(NO2)2(S3O10) (Cc) was studied in r2SCAN+rVV10, where its spontaneous polarisation equals 1.8 μC cm⁻², its ferroelectric switching barrier (upper bound) equals 3.6 meV/atom, its upper bound on the polar well depth equals 3.6 meV/atom, its ideal polarisation reversal field (upper limit) equals 39.5 MV/cm and its total-energy difference E(nonpolar reference) − E(polar) equals 3.6 meV/atom. Within DFT-r2SCAN, Li3TaO4 (Pmn21) is found to have a spontaneous polarisation of 79.0 μC cm⁻², a ferroelectric switching barrier (upper bound) of 27.9 meV/atom, an upper bound on the polar well depth of -25.6 meV/atom, an ideal polarisation reversal field (upper limit) of 9.8 MV/cm and a total-energy difference E(nonpolar reference) − E(polar) of -25.6 meV/atom. the lead titanium oxide Pb3TiO6 (Cmc21) was studied in DFT-r2SCAN, where its spontaneous polarisation equals 14.5 μC cm⁻², its ferroelectric switching barrier (upper bound) equals 31.5 meV/atom, its upper bound on the polar well depth equals -22.7 meV/atom, its ideal polarisation reversal field (upper limit) equals 144 MV/cm and its total-energy difference E(nonpolar reference) − E(polar) equals 31.5 meV/atom. Within DFT-r2SCAN, the barium aluminum hydride BaAlH5 (Pna21) is found to have a spontaneous polarisation of 7.8 μC cm⁻², a ferroelectric switching barrier (upper bound) of 6.4 meV/atom, an upper bound on the polar well depth of 6.4 meV/atom, an ideal polarisation reversal field (upper limit) of 17.4 MV/cm and a total-energy difference E(nonpolar reference) − E(polar) of 6.4 meV/atom. the gallium aluminum nitride GaAlN2 (P3m1) was studied in DFT-r2SCAN, where its spontaneous polarisation equals 135 μC cm⁻², its ferroelectric switching barrier (upper bound) equals 212 meV/atom, its upper bound on the polar well depth equals 212 meV/atom, its ideal polarisation reversal field (upper limit) equals 42.8 MV/cm and its total-energy difference E(nonpolar reference) − E(polar) equals 212 meV/atom. the lanthanum copper gallium sulfide La2CuGaS5 (Cmc21) was studied in DFT-r2SCAN, where its spontaneous polarisation equals 32.3 μC cm⁻², its ferroelectric switching barrier (upper bound) equals 60.2 meV/atom, its upper bound on the polar well depth equals 54.4 meV/atom, its ideal polarisation reversal field (upper limit) equals 35.5 MV/cm and its total-energy difference E(nonpolar reference) − E(polar) equals 54.4 meV/atom.